DFT results

compound, symmetry, case, theory, remark, result
Ba1 Br3 Cs1, R-3c, -, PET-OMAD-S (machine-learned potential), -, volume per atom 44.6 A^3/atom
C8H10N4NiO6S2, P-1, -, hybrid DFT (HSE06), -, theoretical Eg (direct) 3.63 eV
NaBiCd2O4, I-4m2, -, r2SCAN shifted to the HSE06 gap, -, n⊥c (λ = 589 nm) 2.90; refractive index at 589 nm for light polarized along c 2.68
HfAlB4, P6/mmm, -, DFT (r2SCAN), -, Vzz(Hf) 8.28 ×10²¹ V/m²; asymmetry parameter of the electric field gradient at Hf 0.00; Hf NQCC (absolute value) 675 MHz; highest ν_NQR(Hf) 145 MHz; Vzz(Al) 0.60 ×10²¹ V/m²; asymmetry parameter of the electric field gradient at Al 0.00
Cu4 Mg1 Pt1, F-43m, -, DFT (r2SCAN), -, "optical dielectric constant (real part, 633 nm) -7.3; Im(ε) at 633 nm 23"
Mg2 Nd5, C2/c, -, DFT (r2SCAN), -, volume per atom 32.0 A^3/atom
C4H12Cl4S2Sn, P21/c, -, r2SCAN+rVV10, -, Vzz(Sn) 2.31 ×10²¹ V/m²; asymmetry parameter of the electric field gradient at Sn 0.13; Vzz(S) -16.0 ×10²¹ V/m²; asymmetry parameter of the electric field gradient at S 0.71; S NQCC (absolute value) 26.9 MHz; highest ν_NQR(S) 14.5 MHz
O4 Rb4 Th1, C2/m, -, DFT (r2SCAN), -, electron effective mass m* 0.72 m_e
F-43m AlP(110) on Fd-3m Si(110), -, -, r2SCAN+rVV10, this method missed its lab check, ΔEc (film relative to the substrate) 0.05 eV
La1 Nb1 O6 Pb2, C2/m, -, DFT (LDA), doubtful: it includes the strain energy of another functional's geometry, enthalpy of formation -2.52 eV/atom
CdGeO3 ilmenite, R-3, "neutral O vacancy defect, μ_O at the O-rich limit", DFT (r2SCAN), -, formation energy of the unrelaxed defect 4.74 eV; total magnetic moment change ΔM 0.0 μ_B
Ca1 Cs3 Np2 O9, P3m1, -, r2SCAN+U, -, fully spin-polarised energy range at the top of the valence band 0.02 eV; opposite-spin CBM relative to the overall CBM 0.05 eV
NiSi on CdS(000-1), -, -, r2SCAN with HSE06 band edges, this method failed a lab check: a barrier's change between two contacts on one III–V crystal; this method failed a lab check: a barrier's change between two nitrides or other such compounds on Si or Ge, Schottky barrier to the conduction band 0.588 eV; Schottky barrier to the valence band 1.58 eV
Ni2 Sc3 Zn9, Immm, -, DFT (r2SCAN), -, hyperbolic window width ΔE 0.00 eV; chroma C* 5; CIELAB L* 79; CIELAB a* 4; b* 3; minimum plasma energy over polarizations 3.90 eV
Co2ZrGe2, I4/mmm, -, DFT (PBEsol), -, theoretical energy gap 0.00 eV
Ba2ScSbO6, Fm-3m, O vacancy, r2SCAN with HSE06 band edges, further charges may be stable, number of unpaired spins in charge state +2 0.00; number of unpaired spins in charge state +1 1; number of unpaired spins in charge state 0 0.00